Simulation summary

r²SCAN+rVV10 gives a trinickel phosphide (101) [I-4]/hafnium diboride (10-11) [P6/mmm] junction a work per unit area to separate the interface into two free surfaces of 4.06 J m⁻², a shortest distance across the interface of 2.00 Å and a contact potential V$_{c}$ of 0.675 eV. r²SCAN+rVV10 gives P-3m1 Sc2C(0001) on I4/mcm Pt3Ge(101) a work per unit area to separate the interface into two free surfaces of 4.67 J m⁻², a shortest distance across the interface of 2.62 Å and a contact potential V$_{c}$ of -0.99 eV.